Simulation summary

Compound  Symmetry  Functional  Result  lab value
K3Sc3ZrS8  R-3m  r2SCAN  valence-band hole effective mass within the ab plane 0.49 m_e; hole effective mass along [001] 13 m_e  -
K2NaNpBr8  P2/m  r2SCAN+rVV10  hole effective mass along [001] 6.9 m_e  -
CuGaP2Cl4  Ccce  r2SCAN+rVV10  effective mass of holes in the a direction 30 m_e; hole effective mass along [001] 37 m_e  -
RbGeCl5  Imm2  r2SCAN+rVV10  effective mass of holes in the a direction 1.6 m_e; hole eff. mass (b direction) 3.3 m_e; hole effective mass along [001] 8.2 m_e  -
Ag2IBr  I-42d  r2SCAN+rVV10  valence-band hole effective mass within the ab plane 1.1 m_e; hole effective mass along [001] 1.0 m_e  -
LuB12H12  C2/c  r2SCAN  effective mass of holes in the a direction 1.7 m_e; hole eff. mass (b direction) 24 m_e  -
CsAgSiAs2  Cmme  r2SCAN+rVV10  effective mass of holes in the a direction 0.12 m_e; hole eff. mass (b direction) 1.4 m_e; hole effective mass along [001] 2.3 m_e  -
Tl4PbI6  Pbam  r2SCAN+rVV10  hole effective mass along [001] 0.55 m_e; hole eff. mass (b direction) 1.0 m_e; effective mass of holes in the a direction 1.5 m_e  -
KPuTiO5  C2/c  r2SCAN  m_h* (7° from c) 1.7 m_e; hole effective mass at 7° from the a* axis 6.7 m_e; hole eff. mass (b direction) 8.4 m_e  -
Rb2HfTeS2  Cmcm  r2SCAN+rVV10  hole eff. mass (b direction) 0.48 m_e; hole effective mass along [001] 1.1 m_e; effective mass of holes in the a direction 12 m_e  -
KLi2SbS4  I-42m  r2SCAN  valence-band hole effective mass within the ab plane 2.8 m_e; hole effective mass along [001] 2.4 m_e  -
GeV2Br6  C2/m  r2SCAN+U+rVV10  hole effective mass at 17 degrees from the direction perpendicular to the ab plane 2.6 m_e; hole eff. mass (b direction) 3.1 m_e; valence-band hole effective mass at an angle of 17° to a 7.3 m_e  -
RbMg3CdSb3  Pmm2  r2SCAN+rVV10  hole effective mass along [001] 0.40 m_e; effective mass of holes in the a direction 1.0 m_e; hole eff. mass (b direction) 1.1 m_e  -
Na2BiCuF8  P-1  r2SCAN  effective mass of holes in the a direction 1.2 m_e; m_h* (2° from b*) 5.3 m_e  -
RbKGa2H8  R-3  r2SCAN  valence-band hole effective mass within the ab plane 3.3 m_e; hole effective mass along [001] 6.9 m_e  -
Li2Tl2NiF6  R-3m  r2SCAN+U  valence-band hole effective mass within the ab plane 3.6 m_e; hole effective mass along [001] 36 m_e  -
Na3Fe(PO4)2  C2/c  r2SCAN+U  hole eff. mass (b direction) 9.7 m_e; hole effective mass at 16 degrees from the direction perpendicular to the ab plane 11 m_e; valence-band hole effective mass at an angle of 16° to a 18 m_e  -
ZnSbF5  Cc  r2SCAN  hole mass along an axis tilted 6° from [10−1] 1.6 m_e; hole mass along an axis tilted 3° from [101] 5.2 m_e; hole eff. mass (b direction) 6.4 m_e  -
RbCdPO4  P21/m  r2SCAN  valence-band hole effective mass at an angle of 2° to a 4.0 m_e; hole eff. mass (b direction) 7.5 m_e; hole effective mass at 2 degrees from the direction perpendicular to the ab plane 24 m_e  -
TlPuV2O8  C2/m  r2SCAN  hole eff. mass (b direction) 1.5 m_e; valence-band hole effective mass at an angle of 4° to a 7.4 m_e; hole effective mass at 4 degrees from the direction perpendicular to the ab plane 18 m_e  -
FeSnSbO6  P-31c  r2SCAN+U  valence-band hole effective mass within the ab plane 4.5 m_e; hole effective mass along [001] 1.7 m_e  -
AgInP2O7  P21/c  r2SCAN  m_h* (16° from c) 7.5 m_e; hole eff. mass (b direction) 11 m_e; hole effective mass at 16° from the a* axis 20 m_e  -
MnCr2Ti3(PO4)6  P1  r2SCAN+U  hole effective mass along [101] 4.5 m_e  -
C25H35NO4  P1  r2SCAN+rVV10  effective mass of holes at 2° to the b-axis 3.0 m_e; hole effective mass at 18° from the a* axis 16 m_e  -
RaMnO2Br  Cmcm  r2SCAN+U  hole effective mass along [001] 2.0 m_e; effective mass of holes in the a direction 18 m_e  -
copper monobromide  P63/mmc  r2SCAN  valence-band hole effective mass within the ab plane 0.82 m_e; hole effective mass along [001] 19 m_e  CuBr (F-43m): hole mass = 1.4 m_e (from emission band temperature shift, exciton-electron collision emission), hole mass = 1.4 m_e (weighted average)
SrCaSn2Te4  P2/m  r2SCAN+rVV10  valence-band hole effective mass at an angle of 5° to a 0.29 m_e; hole eff. mass (b direction) 0.31 m_e; hole effective mass at 5 degrees from the direction perpendicular to the ab plane 0.39 m_e  -
LiTlHgF4  P21/m  r2SCAN+rVV10  hole eff. mass (b direction) 1.2 m_e; hole effective mass at 13 degrees from the direction perpendicular to the ab plane 7.1 m_e; valence-band hole effective mass at an angle of 13° to a 26 m_e  -
NaCuCd2F8  Cmmm  r2SCAN  hole effective mass along [001] 10 m_e; hole eff. mass (b direction) 13 m_e; effective mass of holes in the a direction 37 m_e  -
Cu4Te5O12Cl4  P4/n  r2SCAN  valence-band hole effective mass within the ab plane 28 m_e; hole effective mass along [001] 5.2 m_e  -
Li3MoO4  Pmmn  r2SCAN+U  hole eff. mass (b direction) 5.4 m_e; effective mass of holes in the a direction 6.8 m_e; hole effective mass along [001] 37 m_e  -
K2Sc2SnO6  C2/m  r2SCAN  hole eff. mass (b direction) 2.5 m_e; valence-band hole effective mass at an angle of 17° to a 2.8 m_e; hole effective mass at 17 degrees from the direction perpendicular to the ab plane 9.0 m_e  -